Simulation summary

compound & theory & remark & refractive index at 633 nm \\
\hline
amorphous Zn74Sn14Mg12 oxide & r²SCAN with HSE06's shift & a learned potential made the glass & 2.036 \\
zinc tin tungsten indium oxide glass (Sn/(Zn+Sn+W+In) = 0.14, W/(Zn+Sn+W+In) = 0.07, In/(Zn+Sn+W+In) = 0.05) & r²SCAN with HSE06's shift & a learned potential made the glass & 2.076 \\
zinc tin indium germanium oxide glass (Sn/(Zn+Sn+In+Ge) = 0.25, In/(Zn+Sn+In+Ge) = 0.1, Ge/(Zn+Sn+In+Ge) = 0.07) & r²SCAN with HSE06's shift & a learned potential made the glass & 2.067 \\
Si:H glass (29 at.% H, 2.056 g/cc) & r²SCAN with HSE06's shift & a learned potential made the glass; this method failed a lab check: refractive index & 3.535 \\
ITO glass (In:Sn = 59:41) & r²SCAN with HSE06's shift & a learned potential made the glass & 2.112 \\
ITZO glass (Zn:Sn:In = 55:30:15) & r²SCAN with HSE06's shift & a learned potential made the glass & 2.075 \\
amorphous Si56H35O9 at 1.844 g/cm³ & r²SCAN with HSE06's shift & a learned potential made the glass; this method failed a lab check: refractive index & 2.840 \\
Si$_{0.595}$N$_{0.405}$:H glass (16 at.% H, 2.310 g/cc) & r²SCAN with HSE06's shift & a learned potential made the glass; this method failed a lab check: refractive index & 2.619 \\